Simulation summary

r2SCAN+rVV10 with HSE06 band edges gives CsHgF<sub>3</sub>(100) covered by ZrSiS(001) (remark: this method failed a lab check: a barrier's change between two metals on one substrate) an electron barrier of 0.11 eV and a hole barrier of 2.22 eV.

r2SCAN+rVV10 with HSE06 band edges predicts that BaCl<sub>2</sub>(001) covered by Pt<sub>2</sub>Te<sub>3</sub>(0001) (remark: this method failed a lab check: a barrier's change between two metals on one substrate) has an electron barrier of 3.53 eV and a hole barrier of 2.72 eV.

r2SCAN with HSE06 band edges gives the N-terminated diamond(111)/PtGa<sub>2</sub> interface (remark: this method failed its lab check) an electron barrier of 0.82 eV and a hole barrier of 4.48 eV.

r2SCAN with HSE06 band edges predicts that the InAlP<sub>2</sub>(001)/V interface (remark: this method failed a lab check: a barrier's change between two contacts on one III–V crystal; this method failed a lab check: a barrier's change between two nitrides or other such compounds on Si or Ge) has an electron barrier of 1.07 eV and a hole barrier of 1.16 eV.

r2SCAN with hybrid band edges gives the amorphous P<sub>2</sub>Zr<sub>2</sub>O<sub>9</sub>/GaAs heterojunction (remark: a learned potential made the glass; this method failed its lab check) an electron barrier of 2.627 eV and a hole barrier of 3.757 eV.

In the lab, Cu on GaAs shows a Schottky barrier for electrons of 0.82 eV (300 K, n-type, vacuum-cleaved surface, photoelectric) and a Schottky barrier for holes of 0.45 eV (single crystal, (100) face, p-type, I-V). r2SCAN+rVV10 with HSE06 band edges predicts that GaAs(100) covered by Cu(100) (remark: this method failed a lab check: a barrier's change between two metals on one substrate) has an electron barrier of 1.03 eV and a hole barrier of 0.27 eV.

r2SCAN with HSE06 band edges gives the BP(001)/ZrMo<sub>2</sub> interface (remark: this method failed its lab check) an electron barrier of 0.99 eV and a hole barrier of 0.95 eV.

HSE06 hybrid DFT predicts that O_i at the CoSi<sub>2</sub>(111)/Si(111) interface, type B (1.95 × 10¹⁴ atoms per square centimeter) (remark: an idealized interface; the same calculation in r2SCAN failed its lab check) has an electron barrier of 0.64 eV and a hole barrier of 0.52 eV.

r2SCAN+rVV10 with HSE06 band edges gives Fm-3m Au(100) on I4/mmm SnF4(001) (remark: this method failed a lab check: a barrier's change between two metals on one substrate) an electron barrier of 0.0428 eV and a hole barrier of 5.50 eV.

r2SCAN+rVV10 with HSE06 band edges gives MgMoN<sub>2</sub>(0001) covered by Nb<sub>3</sub>Si<sub>2</sub>(100) (remark: this method failed a lab check: a barrier's change between two metals on one substrate) an electron barrier of 1.09 eV and a hole barrier of 0.19 eV.

r2SCAN+rVV10 with HSE06 band edges gives I41/amd MoB(001) on Ia-3 AgSbF6(100) (remark: this method failed a lab check: a barrier's change between two metals on one substrate) an electron barrier of 0.234 eV and a hole barrier of 3.10 eV.

r2SCAN+rVV10 with HSE06 band edges predicts that the Pd(001)/β-silicon nitride-type Si<sub>3</sub>N<sub>4</sub>(0001) interface has an electron barrier of 4.27 eV.

r2SCAN+rVV10 with HSE06 band edges predicts that BeS(100) covered by HfN(100) (remark: this method failed a lab check: a barrier's change between two metals on one substrate) has an electron barrier of 1.07 eV and a hole barrier of 3.01 eV.

r2SCAN+rVV10 with HSE06 band edges gives AlGaN<sub>2</sub>(010) [wurtzite (10-10)] covered by TiN(100) (remark: this method failed a lab check: a barrier's change between two metals on one substrate) an electron barrier of 1.82 eV and a hole barrier of 2.57 eV.

r2SCAN+rVV10 with HSE06 band edges predicts that Ca<sub>2</sub>Si(001) covered by Mg(10-11) (remark: this method failed a lab check: a barrier's change between two metals on one substrate) has an electron barrier of 0.29 eV and a hole barrier of 0.39 eV.

r2SCAN+rVV10 with HSE06 band edges predicts that Si<sub>2</sub>N<sub>2</sub>O(110) covered by Nb<sub>3</sub>S<sub>4</sub>(10-10) (remark: this method failed a lab check: a barrier's change between two metals on one substrate) has an electron barrier of 4.02 eV and a hole barrier of 2.63 eV.